Computed values

[r2SCAN with HSE06 band edges] wurtzite zinc oxide [P63mc], Li interstitial: E_CBM - E(+1/0) = 0.03 eV [lab value: ZnO (P63mc): defect level below the conduction band = 0.05 eV (for Li, donor, interstitial)]